GFN1-xTB (tight binding) run on trigonal WZrS₃Se (P3m1) (remark: doubtful: it relaxed to a cell whose proportions differ from the given one's by over 8%) finished: unit cell volume = 117.8 Å³, number of atoms in the cell = 6
HSE12s run on hexagonal SrZnSi (P6₃/mmc) finished: cell volume V = 145.3 Å³, number of formula units Z = 2
MACE-MPA-0 (machine-learned potential) run on SrMn2As2 (P-3m1) (remark: not the ground state) finished: conventional cell volume = 107.7 Å³, number of atoms in the cell = 5
PET-OMat-S (machine-learned potential) run on tetragonal Mn₂B (I4/mcm) finished: volume of the unit cell (Z = 4) = 105.4 Å³
HSE run on orthorhombic Nb₅Si (Cmmm) finished: cell volume = 204.5 Å³, number of atoms in the cell = 12
GGA-PBEsol run on MgCd5Te6 (Cm) finished: unit cell volume (24 atoms) = 816.5 Å³
GGA-PBEsol run on SnCd2Te3 (Ama2) finished: unit cell volume (24 atoms) = 676.6 Å³, volume per atom = 28.19 Å³
r²SCAN run on Ba2NiAlN3 (P21/c) finished: volume of the conventional unit cell = 513.2 Å³, number of atoms in the cell = 28, volume per atom = 18.33 Å³
PET-OMat-S (machine-learned potential) run on hexagonal Zr₃CoNi₂Zn₃ (P-62m) finished: unit cell volume = 140.7 Å³, number of formula units Z = 1
PBE+rVV10L run on trigonal Mo₂S₂SeTe (P3m1) finished: unit cell volume = 123.1 Å³, number of formula units Z = 1
GGA-PBEsol run on ordered Hf₀.₅Zr₀.₅O₂ (Pc) finished: conventional cell volume = 133.4 Å³, number of atoms in the cell = 12
r2SCAN+D3(BJ) run on monoclinic HfSe₃ (P2₁/m) finished: cell volume V (Z = 2) = 188.5 Å³
GGA-PBEsol run on SiGe (I-4m2) finished: unit cell volume = 255.7 Å³, number of formula units Z = 6, volume per atom = 21.31 Å³
r2SCAN+rVV10 run on ZrAs2Se5 (C2/m) finished: unit cell volume = 788.8 Å³, number of atoms in the cell = 32
r2SCAN+SOC run on tetragonal CuHg₂AlTe₄ (I-42m) finished: conventional cell volume = 496.5 Å³, number of atoms in the cell = 16, volume per atom = 31.03 Å³
r²SCAN run on orthorhombic ScPO₄ (Cmcm) finished: unit cell volume = 283.3 Å³, number of atoms in the cell = 24
r²SCAN run on HfMnGe (Pnma) finished: unit cell volume = 197.9 Å³, number of atoms in the cell = 12
GGA-PBEsol run on AlTi₄N₃ MAX phase finished: volume of the unit cell (Z = 2) = 176.8 Å³
vdW-DF-cx run on trigonal GeSb₄Se₇ (P-3m1) finished: cell volume = 308.5 Å³, number of formula units Z = 1
AM05 run on hexagonal Ti₄AuInC₂ (P-6m2) finished: unit cell volume (8 atoms) = 112.5 Å³
GGA-PBEsol run on rutile GeO2 (P42/mnm) finished: unit cell volume (Z = 2) = 56.64 Å³
r²SCAN run on orthorhombic YAlSi (Cmcm) finished: unit-cell volume (Z = 4) = 235.0 Å³
r2SCAN0 run on C54 TiSi2 (Fddd) finished: unit-cell volume = 329.0 Å³, number of atoms in the cell = 24, volume per atom = 13.71 Å³
r²SCAN run on MgPtAg2 (P4/mmm) finished: unit cell volume (Z = 1) = 65.48 Å³, volume per atom = 16.37 Å³
r²SCAN run on triclinic Ni₆Pt₅ (P1) finished: conventional cell volume (Z = 1) = 143.2 Å³
SevenNet-0 (machine-learned potential) run on tetragonal Hf₂Ta₂C₃ (I4/mmm) finished: cell volume (14 atoms) = 186.2 Å³, volume per atom = 13.30 Å³
SevenNet-l3i5 (machine-learned potential) run on In2CoSn (P3m1) finished: unit cell volume (Z = 1) = 87.06 Å³, volume per atom = 21.77 Å³
r²SCAN run on OsGa3 (P42/mnm) finished: unit cell volume = 285.3 Å³, number of formula units Z = 4, volume per atom = 17.83 Å³
PET-OMAD-S (machine-learned potential) run on NbP (P-6m2) finished: conventional cell volume = 31.07 Å³, number of formula units Z = 1, volume per atom = 15.54 Å³
rev-vdW-DF2 run on tetragonal GeSb₂Te₄ (I-4m2) finished: unit cell volume (Z = 2) = 445.1 Å³
r2SCANh run on cubic Ba₁₆Zr₁₂Ti₃GeO₄₈ (Fm-3m) finished: conventional cell volume (Z = 4) = 4534 Å³
HSE run on In3AlBi4 (Pm) finished: volume of the unit cell = 293.4 Å³, number of atoms in the cell = 8